Simulation summary

1. TlSnSe₃ (space group P-1): r2SCAN+rVV10 energy above hull (E_hull) 30 meV per atom, cohesive energy per atom 3.18 eV atom⁻¹, calculated density 6.37 g/cc, formation energy with SOC -0.360 eV atom⁻¹
2. C2H5Cl5GaP5 (space group P21/c): r2SCAN+rVV10 energy above hull (E_hull) 23 meV per atom, cohesive energy per atom 3.54 eV atom⁻¹, calculated density 2.11 g/cc